First-principles data

Task: estimate the DFT-PBEsol result for VCu6In (P4/mmm) (remark: not the ground state).
Answer: electronic density of states near the Fermi level (within about 0.2 eV) 0.579 states/eV per atom, degree of spin polarisation around EF 21.01 %, shear modulus (VRH average) 47.61 GPa, Hill Young's modulus EH 128.7 GPa, elastic tensor component C11 186.0 GPa and elastic tensor component C12 113.6 GPa

Task: estimate the DFT-PBEsol result for ScZrNi2 (Fm-3m).
Answer: electronic density of states near the Fermi level (within about 0.2 eV) 0.877 states/eV per atom, mean Fermi speed 3.800 10⁵ m/s, shear modulus (VRH average) 42.13 GPa, Hill Young's modulus EH 114.6 GPa, elastic tensor component C11 186.4 GPa and elastic tensor component C12 111.7 GPa

Task: estimate the DFT-HSE06 result for Pb2CSn (Ama2) (under biaxial strain of +0.5% in the (001) plane).
Answer: electronic density of states near the Fermi level (within about 0.2 eV) 0.273 states/eV per atom

Task: estimate the DFT-HSE06 result for the (100) surface of La4Cu2O (I4/mmm) (7.4 Å film).
Answer: electronic density of states near the Fermi level (within about 0.2 eV) 0.834 states/eV per atom

Q: What does BLYP give for ZrTiNi (P4/nmm)?
A: The electronic density of states near the Fermi level (within about 0.2 eV) is 1.167 states/eV per atom.

Q: What does DFT-PBEsol give for the Zr4C3P (11-20) surface (R-3m) (5.1 Å slab)?
A: The electronic density of states near the Fermi level (within about 0.2 eV) is 0.508 states/eV per atom.

Q: What does DFT-PBEsol give for Cu3Co (Pmmm) (remark: doubtful)?
A: The electronic density of states near the Fermi level (within about 0.2 eV) is 0.845 states/eV per atom and the largest on-site spin moment is 1.484 μB.

Q: What does DFT-HSE06 give for β1-Cu3Al (ε_biax = +2% in the (111) plane, all other strains zero)?
A: The electronic density of states near the Fermi level (within about 0.2 eV) is 0.225 states/eV per atom, the mean Fermi speed is 14.27 10⁵ m/s, the strain energy is 8.496 meV/atom and the average of the two in-plane principal stresses (tension taken as positive) is 5.440 GPa.

Task: estimate the DFT-PBEsol result for Ca3RuO6 (C2/m).
Answer: electronic density of states near the Fermi level (within about 0.2 eV) 0.421 states/eV per atom, degree of spin polarisation around EF 90.47 % and largest on-site spin moment 1.283 μB

Q: What does DFT-PBEsol give for AgAl (Cmcm)?
A: The electronic density of states near the Fermi level (within about 0.2 eV) is 0.269 states/eV per atom and the mean Fermi speed is 10.93 10⁵ m/s.

Q: What does DFT-r2SCAN give for the (100) surface of CaFeNiSi2 (I-4m2) (7.7 Å film)?
A: The electronic density of states near the Fermi level (within about 0.2 eV) is 0.524 states/eV per atom, the degree of spin polarisation around EF is -3.39 % and the largest on-site spin moment is 2.483 μB.

Q: What does DFT-r2SCAN give for Zn2LaInSi (I4mm)?
A: The electronic density of states near the Fermi level (within about 0.2 eV) is 0.309 states/eV per atom, the ħω_p (directional average) is 3.621 eV, the bare in-plane plasma frequency ωp,ab is 4.053 eV, the c-axis Drude plasma frequency is 2.548 eV, the ρ × λ (directional average) is 26.33 10⁻¹⁶ Ω m² and the basal-plane ρλ is 21.70 10⁻¹⁶ Ω m².